1. Ca3Al2(SeO3)6 (space group R-3c), at 300 K: r²SCAN cubic forces at classical thermal displacements percent of harmonic 15, four phonon percent of heat carrying phonons scattering 4, tunnelling percent of conductivity 14
2. scandium(III) selenide (space group No. 15), at 600 K: r²SCAN cubic forces at classical thermal displacements percent of harmonic 26, four phonon percent of heat carrying phonons scattering 13, tunnelling percent of conductivity 14